Calculated properties

DFT (PBE) gives ZrMoSi2 (space group R-3m) a cell volume V (hexagonal axes, 12 atoms) of 209.7 Å³. DFT-LDA gives BaAg2SiSe4 (space group I-42m) a cell volume V (16 atoms) of 391.9 Å³. DFT (PBE) predicts that SrGa2 (space group P6/mmm) has a cell volume V of 79.85 Å³, a number of formula units Z of 1 and a volume per atom of 26.62 Å³. MS1 gives dimolybdenum nitride (Mo2N) (space group I4_1/amd) a cell volume V of 143.2 Å³ and a number of formula units Z of 4. r2SCAN+rVV10 predicts that cubic barium zirconium oxide has a cell volume V of 73.75 Å³ and a number of formula units Z of 1. PET-OMAD-S (machine-learned potential) predicts that Zr4PtZn (space group C2/m) has a cell volume V (Z = 2) of 234.3 Å³. DFT (PBEsol) gives Ta3CN2 (space group Amm2) a cell volume V (24 atoms) of 275.0 Å³. r2SCAN meta-GGA predicts that Sr2Ti3O8 (space group Cmm2) has a cell volume V of 307.8 Å³ and a number of formula units Z of 2.